Simulation summary

Formula & Space group & System & Functional & Remark & Result \\
\hline
cubic InAs(110)/zinc-blende ZnTe(110) heterostructure & - & - & r²SCAN+rVV10 & - & valence band offset ΔEv (positive if lower in ZnTe) 0.01 eV \\
LiAlO2 & Aem2, No. 39 & - & SOGGA11-X & - & calculated Eg 7.5 eV \\
V2Co & I4/mcm & - & PET-OMat-S (machine-learned potential) & without LO-TO splitting & highest-frequency Γ mode without LO–TO splitting 374 cm-1 \\
CoCuAl2 & Cmme & - & DFT-HSE06 & without LO-TO splitting & highest-frequency Γ mode without LO–TO splitting 527 cm-1 \\
SmMgTl & P-62m, No. 189 & - & DFT-HSE06 & - & intrinsic Seebeck coefficient along the a axis at room temperature 5 uV/K; intrinsic Seebeck coefficient along the a axis at 600 K 6 uV/K; intrinsic Seebeck coefficient along the a axis at 900 K -3 uV/K; Seebeck coefficient along c at zero doping and T = 300 K -25 uV/K; Seebeck coefficient along c at zero doping and T = 600 K -41 uV/K; Seebeck coefficient along c at zero doping and T = 900 K -36 uV/K \\
Mg2HfZr4TiN8 & C2/m, No. 12 & H at an interstitial site (H_i) & DFT-r2SCAN & - & binding energy of a single interstitial H atom -1.63 eV; change in cell volume induced by one extra hydrogen atom 3.1 Å3; change in the cell's net magnetic moment due to a single hydrogen interstitial 0.00 μ_B \\
V2PdPt & P4/mmm, No. 123 & - & DFT-r2SCAN & - & volume per atom 14 A^3/atom \\
InGeAsS & P3m1 & at 600 K & r²SCAN+rVV10 & - & lattice thermal conductivity κL of an individual 100 nm crystallite along the a axis 6.3 W/(m K); lattice contribution to the thermal conductivity along b within one grain of size 100 nm 6.3 W/(m K); lattice contribution to the thermal conductivity along c within one grain of size 100 nm 0.59 W/(m K) \\
PdCu2Ga8 & C2/m, No. 12 & - & DFT-r2SCAN & - & 4d-projected electron count per Pd site in the occupied bands 9.2; EF-referenced center of mass of the occupied Pd 4d partial DOS -4.03 eV; 3d-projected electron count per Cu site in the occupied bands 9.7; EF-referenced center of mass of the occupied Cu 3d partial DOS -3.83 eV; 4s-projected electron count per Ga site in the occupied bands 1.2; EF-referenced center of mass of the occupied Ga 4s partial DOS -6.11 eV \\
FrLaS2 & P63/mmc, No. 194 & - & r²SCAN+rVV10 & - & E_form -2.2 eV/atom \\
Na3La2PrTe6 & C2/m, No. 12 & - & r²SCAN+rVV10 & - & NN Pr–Te separation 3.20 Å; NN La–Te separation 3.22 Å; NN Na–Te separation 3.25 Å \\
LaIrAl6 & P4/mmm, No. 123 & - & LAK & - & volume per atom 20 A^3/atom \\
half-Heusler HfCoBi & F-43m, No. 216 & 300 K & DFT-r2SCAN & - & frequency at 50% cumulative lattice thermal conductivity for 100 nm grains 88 cm-1; frequency at 90% cumulative lattice thermal conductivity for 100 nm grains 138 cm-1 \\
Zn2GeTe4 & I-42m, No. 121 & - & r²SCAN+rVV10 & - & E_form -0.3 eV/atom \\
fcc Ag(100)/rhombohedral KLaS2(10-14) & - & - & r²SCAN+rVV10 & this method failed a lab check: work of separation & work of interfacial separation 0.735 J/m2 \\
Nb13B2N5 & P3 & - & DFT-r2SCAN & - & E_form -0.9 eV/atom \\
Ag4CuIn & P4/mmm, No. 123 & neutral Ag vacancy defect (Vac_Ag) (12-fold site), 24-atom host supercell & DFT-PBEsol & - & DOS within ~0.4 eV of EF 0.311 states/eV per atom \\
BaZn3Al3 & P21/m, No. 11 & - & DFT-r2SCAN & - & absorption cross section per particle volume (C_abs/V) for a small sphere immersed in water, 400 to 700 nm 10 μm²/μm³; absorption cross section per particle volume (C_abs/V) for a small sphere immersed in water, 700 to 1350 nm 3.6 μm²/μm³ \\
Na2Ag2TiS4 & I-42m & - & r²SCAN+rVV10 & - & volume per atom 24 A^3/atom \\
BiZnInS4 & Imma, No. 74 & - & DFT-r2SCAN & - & phonon free energy at 50 K 31 meV/atom; phonon free energy at 100 K 27 meV/atom; phonon free energy at 200 K 7 meV/atom; phonon free energy at 298 K -24 meV/atom; phonon free energy at 600 K -161 meV/atom; phonon free energy at 1000 K -401 meV/atom \\
BaCo2Ge2 & I4/mmm & - & DFT-r2SCAN & without LO-TO splitting & highest-frequency Γ mode without LO–TO splitting 277 cm-1 \\
Ca5MgN & Immm, No. 71 & - & r²SCAN+rVV10 & - & magnitude of e²qQ/h at the N site 0.504 MHz; highest nuclear quadrupole resonance frequency of nitrogen 0.442 MHz \\
Li2SiF6 & P321 & - & DFT-r2SCAN & - & vibrational frequency with the highest IR intensity 717 cm-1; absolute infrared intensity of the most intense band 950 km/mol; combined IR intensity of all vibrational modes 3125 km/mol; frequency of the highest polar LO mode 847 cm-1 \\
C15H16BrNO5 & P-1 & - & r²SCAN+rVV10 & - & effective mass of holes in a direction inclined at 16° to [1−10] 14 m₀; effective mass of holes in a direction inclined at 19° to [111] 47 m₀ \\